Computed values

With r²SCAN+U, we obtain for MnZn2SbO6 (P1) an elastic constant (C11) of 328 GPa, an elastic constant (C12) of 159 GPa, an elastic constant (C13) of 131 GPa, an elastic constant (C22) of 277 GPa, an elastic constant (C23) of 106 GPa and an elastic constant (C33) of 264 GPa.
Calculations on TlAg2InSe4 (I-4) with r²SCAN+rVV10 yield a volume of 28.2 Å³ per atom.
Calculations on N replacing O (N_O) in wolframite-type WMgO4 (4g site at (0.28, 0.39, 0.06)) with HSE06 hybrid DFT (remark: further charges may be stable) yield a transition level above valence band (+3/+1) of 1.56 eV, a transition level below conduction band (+3/+1) of 3.29 eV, a transition level above valence band (+1/0) of 1.76 eV, a transition level below conduction band (+1/0) of 3.09 eV, a transition level above valence band (0/-1) of 2.16 eV and a transition level below conduction band (0/-1) of 2.69 eV.
With mBEEF, we obtain for a neutral I interstitial in AcHgO6I (P312) (27-atom cell) a net spin moment of the cell of 1 μB and a largest spin moment on one atom of 0.426 μB.
With HSE06 hybrid DFT, we obtain for TiV2MoO6 (R3) a sizes of the largest moments within atomic spheres (V) of 2.02 μB and a sizes of the largest moments within atomic spheres (Mo) of 1.55 μB.
Calculations on a neutral interstitial H atom (H_i) in AcLi2NaP2 (P-3m1) (vs. pure elements, 54 atoms/cell) with r2SCAN meta-GGA yield a formation energy of 1.02 eV.
Calculations on C4H8Br4Si (P-421c) with r²SCAN+SOC yield a r2SCAN gap with the coupling of 4.51 eV.
Calculations on In2AuRh (P4/mmm) with r2SCAN meta-GGA yield a permittivity at 633 nm (ε1) of -5.9 and a permittivity at 633 nm (ε2) of 17.
With r2SCAN meta-GGA, we obtain for Sc10Mg2Co7B16 (P6/mmm) a formation energy of -0.55 eV per atom.
Calculations on Lu2Se3 (R-3c) with DD-r²SCANH+SOC yield a theoretical band gap of 3.08 eV.
With r2SCAN meta-GGA, we obtain for Ag2SbBS4 (Pmn21) an elastic constant (C11) of 150 GPa, an elastic constant (C12) of 35.3 GPa, an elastic constant (C13) of 39.0 GPa, an elastic constant (C22) of 79.9 GPa, an elastic constant (C23) of 35.7 GPa and an elastic constant (C33) of 108 GPa.
With DFT (PBEsol), we obtain for CsCdBi (P4/nmm) (+1.8% shear strain between [100] and [001]) a density of states within about 0.2 eV of the Fermi level of 0.132 states/eV per atom, an energy relative to the unstrained cell of 0.171 meV/atom and a shear stress of 0.090 GPa.
With r²SCAN shifted to the HSE06 gap, we obtain for ReNa2K3O6 (C2/m) a refractive index at 589 nm (along b) of 2.04, a refractive index at 589 nm (nearly perpendicular to the bc plane) of 2.04 and a refractive index at 589 nm (at 4° from c) of 2.05.
Calculations on Ti2LaSrO6 (Pc) with r²SCAN+U yield a hole mass (at 13° from the normal to the ab plane) of 1.6 m_e, a hole mass (at 13° from a) of 3.2 m_e and a hole mass (along b) of 3.2 m_e.
Calculations on holes in PdSeO3 (P21/m) with HSE06+SOC yield a Seebeck coefficient at 900 K (doping 1e+18 per cm³) of 760 μV/K, a Seebeck coefficient at 900 K (doping 1e+19 per cm³) of 561 μV/K, a Seebeck coefficient at 900 K (doping 1e+20 per cm³) of 364 μV/K and a Seebeck coefficient at 900 K (doping 1e+21 per cm³) of 176 μV/K.
With HSE06 hybrid DFT, we obtain for Fe6SeO12 (R-3) a theoretical least direct gap of 3.12 eV.